Calculated properties

Formula, Theory, Remark, Computed energy gap of the insulator [eV]
Sc0.9Si0.1O1.55/Si3Ge interface, dielectric-dependent PBE0, a learned potential made the glass; this method failed its lab check, 6.165